Simulation summary

r²SCAN predicts that monoclinic Pb2MgIrO6 in C2/m, no. 12 (remark: with spin-orbit coupling) has an energy above competing phases of 58 meV/atom.
r²SCAN predicts that trigonal Rb3Ba70(BO3)24P23 in P-3m1, no. 164 has an energy above competing phases of 21 meV/atom.
r2SCAN+rVV10 predicts that GeSb2O5 in Cmc21 (remark: with spin-orbit coupling) has an energy above competing phases of 61 meV/atom.
r²SCAN gives monoclinic Pt8Ir2Te3Se17 in Pm, no. 6 an energy above competing phases of 28 meV/atom.
r2SCAN+rVV10 predicts that orthorhombic Zn2SbN3 in Imm2, no. 44 (remark: with spin-orbit coupling) has an energy above competing phases of 54 meV/atom.